Computed values

TaP (103)/PrSF (001) Schottky contact; r2SCAN+rVV10 with HSE06 band edges (remark: this method failed a lab check: a barrier's change between two metals on one substrate; 4f levels left out); φ_Bn -0.06 eV; φ_Bp 2.14 eV
NbAs2 (001)/Ba3P2O8 (0001) Schottky contact; r2SCAN+rVV10 with HSE06 band edges (remark: this method failed a lab check: a barrier's change between two metals on one substrate); φ_Bn 2.03 eV; φ_Bp 5.03 eV
LaMg3 (111)/Lu2SiO5 (11-1) Schottky contact; r2SCAN+rVV10 with HSE06 band edges (remark: this method failed a lab check: a barrier's change between two metals on one substrate); φ_Bn 1.16 eV; φ_Bp 5.36 eV
WSi2 (110)/PdS2 (001) Schottky contact; r2SCAN+rVV10 with HSE06 band edges (remark: this method failed a lab check: a barrier's change between two metals on one substrate); φ_Bn 0.43 eV; φ_Bp 0.48 eV